First-principles data

With DFT-PBE, we obtain for CrSi2 (space group Fm-3m) a unit cell volume (12 atoms) of 182.6 Å³. With DFT (r2SCAN), we obtain for alpha-quartz SiO2 (space group P3221) a conventional cell volume of 113.6 Å³ and a number of atoms in the cell of 9.